Calculated properties

DFT (r2SCAN) predicts that CuNb(PO4)2 [P21/m] (at 300 K) has a median free path (heat carriers) of 27 nm, a median speed (heat carriers) of 2.6 km/s and a median lifetime (heat carriers) of 9.5 ps.

DFT (r2SCAN) predicts that Cu3VTe2S2 [Cmm2] (at 600 K) has a median free path (heat carriers) of 50 nm, a median speed (heat carriers) of 1.9 km/s and a median lifetime (heat carriers) of 25 ps.

DFT (r2SCAN) predicts that Zr3GeO8 [I-42m] (at 300 K) has a median free path (heat carriers) of 10 nm, a median speed (heat carriers) of 3.6 km/s and a median lifetime (heat carriers) of 2.7 ps.

r²SCAN+U gives MgMn2SnO6 [R3] (at 600 K) a median free path (heat carriers) of 23 nm, a median speed (heat carriers) of 3.7 km/s and a median lifetime (heat carriers) of 5.2 ps.